According to PBE+D3, 3R-InSe has a theoretical band gap of 0.30 eV. Measurements on it find a band gap of 1.26 eV (γ, single crystal, 300 K, direct). According to r²SCAN, Mg3Pd2Ag3 (P-62m) has an elastic constant (C11) of 136 GPa, an elastic constant (C12) of 79.3 GPa, an elastic constant (C13) of 63.4 GPa, an elastic constant (C33) of 102 GPa and an elastic constant (C44) of 32.9 GPa.